{"formula": "Mg₄Au₃", "sg": "R-3m", "xc": "r2SCAN", "energy above hull [meV/atom]": 4, "cohesive energy [eV/atom]": 3.01, "states at Fermi level [per eV per atom]": 0.26, "unenhanced Sommerfeld coefficient [mJ/(mol K²)]": 4.27, "density [g/cm³]": 8.54, "formation energy with spin-orbit coupling [eV/atom]": -0.585}